Calculations on KPd<sub>2</sub>H<sub>4</sub> (I4/mmm) with r2SCAN+rVV10 yield a largest principal plasma frequency of 5.47 eV and a plasma frequency anisotropy (ω<sub>p</sub>,max − ω<sub>p</sub>,min) of 4.97 eV.
Calculations on CsAu2Zn2 (I4/mmm) with r2SCAN+rVV10 yield a largest principal plasma frequency of 5.08 eV and a plasma frequency anisotropy (ω<sub>p</sub>,max − ω<sub>p</sub>,min) of 0.82 eV.
With r2SCAN+rVV10, we obtain for Ca<sub>2</sub>PtAuAs<sub>2</sub> (P-6m2) a largest principal plasma frequency of 4.87 eV and a plasma frequency anisotropy (ω<sub>p</sub>,max − ω<sub>p</sub>,min) of 3.90 eV.